First-principles data

Formula & Symmetry & Method & Result \\
\hline
ScGa6InN8 & P-42m & GFN1-xTB (tight binding) & unit cell volume 204.2 Å³; number of atoms in the cell 16 \\
Cu8B24S13 & P1 & r²SCANh & cell volume V 563.0 Å³; number of formula units Z 1; volume per atom 12.51 Å³ \\
PuNiIn5 & P4/mmm & r²SCAN & unit-cell volume 157.5 Å³; number of formula units Z 1; volume per atom 22.50 Å³ \\
TaCuNa2S4 & I-42m & r²SCAN & volume of the conventional unit cell 382.3 Å³; number of formula units Z 2; volume per atom 23.90 Å³ \\
AlIrRuTa & Pmmm & DFT-LDA & unit cell volume (Z = 1) 57.81 Å³ \\
InAl4BN6 & P3m1 & GGA-PBEsol & unit cell volume 126.1 Å³; number of formula units Z 1 \\
AlSc3O & Pmmm & HSE03 & volume of the conventional unit cell 85.92 Å³; number of atoms in the cell 5 \\
AlInPt6 & P4/mmm & r²SCAN+SOC & cell volume V 123.4 Å³; number of atoms in the cell 8 \\
Ni13Y3B2 & P6/mmm & r²SCAN & cell volume V 225.5 Å³; number of formula units Z 1 \\
Sn2Mg2Rb3Cs & Pm & r²SCAN & conventional cell volume 355.9 Å³; number of formula units Z 1 \\
NaLi5O6 & R32 & OFR2 & unit cell volume (hexagonal axes) 324.4 Å³; number of atoms in the cell 36 \\
Ir2Ru2NdB4 & P-4 & r²SCAN+rVV10 & cell volume (18 atoms) 226.8 Å³ \\
AgLa2SeBr5 & Pm & r²SCAN & unit cell volume 254.4 Å³; number of formula units Z 1 \\
RbCdPuBr6 & P-31c & r²SCAN+U & cell volume (18 atoms) 704.5 Å³ \\
LiPdGa2 & Fm-3m & GGA-PBEsol & unit cell volume 225.3 Å³; number of atoms in the cell 16 \\
Co4Zr3Ge4 & Immm & PET-OMat-S (machine-learned potential) & volume of the conventional unit cell (Z = 2) 331.2 Å³ \\
BiCdSbO6 & P312 & HSE & cell volume 121.3 Å³; number of atoms in the cell 9 \\
GaInScN3 & P-3m1 & GGA-PBE & unit cell volume 137.2 Å³; number of atoms in the cell 12; volume per atom 11.44 Å³ \\
tristrontium silicate (Sr3SiO5) & I4/mcm & r²SCAN & unit cell volume 510.1 Å³; number of atoms in the cell 36; volume per atom 14.17 Å³ \\
BiSbSeTe2 & C2/m & PBE+D3(BJ) & cell volume 614.4 Å³; number of formula units Z 4 \\
Be2Ge2PSb3 & C2 & MACE-MPA-0+D3(BJ) (machine-learned potential) & unit cell volume 363.3 Å³; number of formula units Z 2 \\
orthorhombic antimony triselenide & - & PBE+D3 & unit cell volume 528.6 Å³; number of formula units Z 4; volume per atom 26.43 Å³ \\
Sn2TaSrSi2 & Amm2 & GGA-PBEsol & volume of the unit cell 269.5 Å³; number of formula units Z 2 \\
MgK4Te3O12 & R-3m & r²SCAN & unit cell volume (hexagonal axes) 865.8 Å³; number of atoms in the cell 60; volume per atom 14.43 Å³ \\
NbRb2Br4I2 & I4/mmm & r²SCAN & volume of the unit cell 656.5 Å³; number of atoms in the cell 18 \\
Mo2Y2O7 & Fd-3m & SevenNet-l3i5 (machine-learned potential) & unit cell volume (88 atoms) 1132 Å³ \\
V3ZrSi8 & C222 & GGA-PBEsol & conventional cell volume (Z = 2) 322.4 Å³ \\
Cr6Ti6Ge3SiSb2 & P31m & r²SCAN & unit cell volume 286.2 Å³; number of formula units Z 1; volume per atom 15.90 Å³ \\
BiLaTe & Pnma & r²SCAN+SOC & cell volume V (Z = 4) 399.8 Å³ \\
ZnHf5Sb3 & P63/mcm & r²SCAN & cell volume (Z = 2) 364.5 Å³; volume per atom 20.25 Å³ \\
Pb3SSeTe & P3m1 & MACE-MPA-0 (machine-learned potential) & conventional cell volume (6 atoms) 185.3 Å³ \\
SrRbCsSe2O8 & R3m & DFT-LDA & cell volume V (hexagonal axes) 620.2 Å³; number of atoms in the cell 39 \\